DFT results

Formula & Symmetry & Case & Method & Remark & Result & measured \\
\hline
scheelite-type NaIO4 & I41/a & - & r2SCAN+rVV10 & - & ΔEf -0.7 eV per atom & formation enthalpy = -0.7416 eV/atom (298.15 K) \\
Fe2CuO4 & Cm, monoclinic & - & DFT-r2SCAN & - & volume magnetization μ0M 0.48 T; min(E_non-FM) − EFM -187.6 meV per magnetic atom & Fe2CuO4 (inverse spinel): saturation magnetisation = 0.17 T \\
AlGaPdGd6 & Immm, orthorhombic & - & DFT-r2SCAN & - & site magnetic moment (max.) 7.34 Bohr magnetons; volume magnetization μ0M 2.20 T; absolute value of the spin polarization at EF 30 %; min(E_non-FM) − EFM 6.6 meV per magnetic atom & - \\
Co2KF6 & Cm, monoclinic & - & r2SCAN+U fit to orders, Monte Carlo & - & antiferromagnetic ordering temperature T_N by total-energy mapping 266 K & - \\
wurtzite ZnS(11-20) slab & - & 5.8-Å-thick slab & HSE06@PBE & - & calculated energy gap 3.9 eV & bulk ZnS (2H, P63mc): band gap = 3.91 eV (2 K, gap at Gamma) \\
fluorite-type LaH2 & Fm-3m & - & DFT-r2SCAN & - & min. optical phonon freq. at Γ (imag. as negative) 808.6 1/cm; total EPC strength λ 0.259; electron mean free path λ (300 K) 8.141 nm & - \\
Mg2H3F & Imma & - & DFT-PBE & - & atomic volume 11 A^3/atom & - \\
RbUO3Cl & P21/m & - & DFT-r2SCAN & without LO-TO splitting & top zone-centre optical mode 839 1/cm & - \\
SnPdY & Pnma, orthorhombic & - & DFT-r2SCAN & - & ΔEf -1.0 eV per atom & - \\
GeBiSbTe4 & R3m & - & DFT (LDA) & - & harmonic mean of the directional hole effective masses 0.066 m₀; VRH shear modulus G 28.77 GPa; Hill-averaged Young's modulus 70.43 GPa; elastic stiffness coefficient c11 90.78 GPa; elastic stiffness coefficient c12 19.93 GPa & - \\
TaLi2NaTe4 & P-42m, tetragonal & - & DFT-r2SCAN & - & calculated energy gap 2.0 eV & - \\
CsRb2SiF7 & P4/mbm & - & DFT-r2SCAN & - & magnetic moment 0.0 μB per atom & - \\
BaMg2P2 & P-3m1 & - & DFT-PBEsol & - & calculated smallest direct gap 1.705 eV & - \\
Mn2MgSbO6 & P1, triclinic & - & DFT-r2SCAN & - & mass per unit volume 5.35 g/cc; E_compound − E_competing phases 69 meV/atom; cohesive energy per atom 4.83 eV per atom & - \\
La3HgN & Pm-3m & - & DFT-PBE & - & magnetic moment 0.0 μB per atom & - \\
BiPdLi & F-43m, cubic & - & PBEsol with the coupling to phonons & - & linear specific heat coefficient 5.18 mJ/(mol K²) & - \\
SnInNaTe4 & I-4, tetragonal & - & DFT-r2SCAN & - & ΔEf -0.5 eV per atom & - \\
PtSeTe & P3m1, trigonal & sheet, 2 ML & PBE+D3(BJ) & - & cleavage energy Ecl 0.9 J/m^2 & - \\
LaTlSe4 & P4/n, tetragonal & gap: HSE06, wavelength: 589, thickness: 500 & DFT-r2SCAN & - & calculated Kane energy at the minimum direct band gap 0.45 eV & - \\
CaAl2Si2-type Mg2BaAs2 & P-3m1, trigonal & - & DFT-PBE & - & mass per unit volume 4.07 g/cc; cohesive energy per atom 3.13 eV per atom & - \\
NaNi4O4F & I4/mmm & - & r2SCAN+rVV10 & - & ΔEf -1.5 eV per atom & - \\
3C-SiC & F-43m & +4.5% biaxial strain in the (110) plane & GLLB-SC & - & harmonic mean of the directional hole effective masses 0.537 m₀ & unstrained SiC (3C, F-43m): hole mass = 0.45 m_e \\
ZnBeS2 & P3m1, trigonal & - & WC & - & ΔEf -0.9 eV per atom & - \\
CoSc4C2O & P6_3/mmc, hexagonal & double counting: fixed, kelvin: 600 & PBEsol+DMFT at 600 K with a fixed double counting, paramagnetic & - & DMFT bandgap Eg in the PM phase 0.0 eV; m*/m_band (DMFT) 2.2; linear specific-heat coefficient γ (DMFT, per f.u.) 12.2 mJ/(mol K²); largest PM-state long-lived site magnetic moment along one axis calculated with DMFT 0.5 Bohr magnetons; largest instantaneous local magnetic moment along one axis from DMFT 1.47 Bohr magnetons & - \\